Zn$_3$In (P6$_3$/mmc) by PET-OMat-S (machine-learned potential) → volume of the unit cell 147.0 Å³, number of formula units Z 2
Y$_2$NiIn (P2$_1$/m) by r²SCAN → volume of the unit cell 184.6 Å³, number of formula units Z 2
Ni$_3$Ga (Pm-3m) by HISS (remark: doubtful) → volume of the unit cell 44.66 Å³, number of atoms in the cell 4
Na$_2$AgInP$_2$ (P-4m2) by GGA-PBE → volume of the unit cell 131.0 Å³, number of formula units Z 1
Ti$_2$VMn$_2$Zn$_3$ (Amm2) by GGA-PBEsol (remark: doubtful) → volume of the unit cell (16 atoms) 217.2 Å³
Ba2SnPbO6 (R3) by r²SCAN → volume of the unit cell (hexagonal axes, Z = 3) 504.7 Å³
PbSiGe$_2$ (P3m1) by PET-OMat-S (machine-learned potential) → volume of the unit cell (Z = 2) 219.4 Å³, volume per atom 27.43 Å³
TiWN$_3$ (C2/m) by r²SCAN → volume of the unit cell 1178 Å³, number of atoms in the cell 120
LiCa (Pm-3m) by GGA-PBE → volume of the unit cell (Z = 1) 62.78 Å³, volume per atom 31.39 Å³
KTa2Se4 (Pm) by GGA-PBEsol → volume of the unit cell 174.4 Å³, number of atoms in the cell 7, volume per atom 24.91 Å³
MnCu4ZnInGa (P4/mmm) by GGA-PBEsol → volume of the unit cell 107.1 Å³, number of atoms in the cell 8, volume per atom 13.39 Å³
Al$_2$RuGa$_3$ (R-3m) by GGA-PBEsol → volume of the unit cell (hexagonal axes) 277.8 Å³, number of formula units Z 3, volume per atom 15.43 Å³
SrAgP (P6$_3$/mmc) by PET-OMAD-S (machine-learned potential) → volume of the unit cell 135.0 Å³, number of formula units Z 2, volume per atom 22.51 Å³
HfCo4Zn2Ge (P4/mmm) by MACE-MPA-0 (machine-learned potential) → volume of the unit cell 101.8 Å³, number of formula units Z 1
Ca$_3$PdAl$_3$Ge$_2$ (P-62m) by DFT-LDA → volume of the unit cell (Z = 1) 174.5 Å³, volume per atom 19.39 Å³
NbMnCo (Imma) by r²SCAN → volume of the unit cell (12 atoms) 160.2 Å³, volume per atom 13.35 Å³
body-centered tetragonal niobium dioxide (I4$_1$/a) by HSE → volume of the unit cell (Z = 32) 1116 Å³
Ge4SeS3 (P-1) by r2SCAN+rVV10 → volume of the unit cell 348.2 Å³, number of atoms in the cell 16, volume per atom 21.76 Å³
KLiTe (P4/nmm) by SCAN → volume of the unit cell 179.5 Å³, number of formula units Z 2
Cu2Pb2PBi3 (C2) by PET-MAD-S 1.6 (machine-learned potential) → volume of the unit cell (16 atoms) 476.6 Å³
BaCu$_4$As$_2$ (R-3m) by r²SCAN → volume of the unit cell (hexagonal axes, 21 atoms) 374.4 Å³
NbB$_3$O$_7$ (Cmm2) by r²SCAN → volume of the unit cell 392.5 Å³, number of formula units Z 4, volume per atom 8.920 Å³
LuTiF$_6$ (Immm) by r2SCAN+U → volume of the unit cell 276.8 Å³, number of formula units Z 2
Ca$_2$MgP$_2$ (Cmc2$_1$) by r²SCAN → volume of the unit cell 471.4 Å³, number of formula units Z 4